CaCeAc2P4 (P2/m) | r²SCAN+rVV10 | electron effective mass: 0.55 m_e